{"formula": "Rh9FeTi2", "sg": "P4/mmm, tetragonal", "xc": "DFT-r2SCAN", "conventional cell volume [Å³]": 165.4, "number of formula units Z": 1}
{"formula": "CuNi2Ru3", "sg": "C2, monoclinic", "xc": "DFT-PBEsol", "conventional cell volume (Z = 2) [Å³]": 145.4, "volume per atom [Å³]": 12.12}
{"formula": "Fe3Mn8N8", "sg": "C2/m, monoclinic", "xc": "DFT-r2SCAN", "conventional cell volume (Z = 2) [Å³]": 381.9}
{"formula": "W2Se3Te", "sg": "C2/m, monoclinic", "xc": "optB88-vdW", "conventional cell volume [Å³]": 552.9, "number of formula units Z": 4}
{"formula": "2H-NbS2", "sg": "P63/mmc", "xc": "r2SCAN+rVV10", "conventional cell volume [Å³]": 117.3, "number of formula units Z": 2, "volume per atom [Å³]": 19.55}
{"formula": "SrMg6InGa", "sg": "P4mm", "xc": "PBEsol+D3(BJ)", "conventional cell volume [Å³]": 207.7, "number of atoms in the cell": 9}
{"formula": "RuAl7", "sg": "P2/m", "xc": "DFT-r2SCAN", "conventional cell volume (Z = 1) [Å³]": 121.5}
{"formula": "Mg2SnO4", "sg": "Pbam", "xc": "DFT-r2SCAN", "conventional cell volume [Å³]": 155.0, "number of formula units Z": 2, "volume per atom [Å³]": 11.07}
{"formula": "BaCs2Si4", "sg": "Ima2, orthorhombic", "xc": "r2SCAN+D4", "conventional cell volume (56 atoms) [Å³]": 1963}
{"formula": "In7Ta4F24", "sg": "P-1", "xc": "DFT-r2SCAN", "conventional cell volume (Z = 1) [Å³]": 617.0, "volume per atom [Å³]": 17.63}
{"formula": "DyNiC2", "sg": "Amm2", "xc": "DFT-PBE", "conventional cell volume [Å³]": 97.60, "number of formula units Z": 2}
{"formula": "Nb4InC2S", "sg": "P-6m2", "xc": "DFT-r2SCAN", "conventional cell volume [Å³]": 118.5, "number of atoms in the cell": 8}
{"formula": "HfRbTe3", "sg": "P63/mmc, hexagonal", "xc": "DFT-r2SCAN", "conventional cell volume (Z = 2) [Å³]": 362.5}
{"formula": "Al2LiSbSe2", "sg": "I-4m2, tetragonal", "xc": "r2SCAN+rVV10", "conventional cell volume [Å³]": 298.8, "number of atoms in the cell": 12}
{"formula": "In2CaAs2O7", "sg": "R32, rhombohedral", "xc": "DFT-r2SCAN", "conventional cell volume (hexagonal axes) [Å³]": 630.7, "number of atoms in the cell": 36}
{"formula": "AlScYIn", "sg": "F-43m, cubic", "xc": "OFR2", "conventional cell volume [Å³]": 358.0, "number of atoms in the cell": 16}